DFT results

Within DFT-r2SCAN, HfMn3Rh4 (space group Im-3m) is found to have a 5d orbital population per Hf atom (occupied states) of 2.9, a Hf 5d-band center vs. E_F (occupied states) of -3.25 eV, a 3d orbital population per Mn atom (occupied states) of 5.5, a Mn 3d-band center vs. E_F (occupied states) of -2.62 eV, a 4d orbital population per Rh atom (occupied states) of 8.4 and a Rh 4d-band center vs. E_F (occupied states) of -2.58 eV. CaMo2Ge2C (space group P4/mmm, no. 123) was studied in DFT-r2SCAN, where its interband imaginary permittivity ε″ at 0.5 eV equals 12, its interband imaginary permittivity ε″ at 0.75 eV equals 18, its interband imaginary permittivity ε″ at 1 eV equals 31, its interband imaginary permittivity ε″ at 1.25 eV equals 27, its interband imaginary permittivity ε″ at 1.5 eV equals 26 and its interband imaginary permittivity ε″ at 2 eV equals 22. Within DFT-r2SCAN, Cs3GdSb2O6 (space group P-3m1, no. 164) (at T = 300 K) is found to have a Λ_median of heat-carrying phonons of 35 nm, a median heat-carrier speed of 2.1 km s⁻¹ and a thermal-conductivity-weighted median phonon lifetime of 18 ps. β1-Cu3Al ([111] axis strained uniaxially by +1.5%) was studied in BLYP, where its electronic DOS in a window of about ±0.2 eV centered on the Fermi energy equals 0.272 states/eV per atom, its average v_F equals 11.97 10⁵ m/s, its strain energy equals 2.157 meV/atom and its σ (uniaxial, tension positive) equals 3.305 GPa.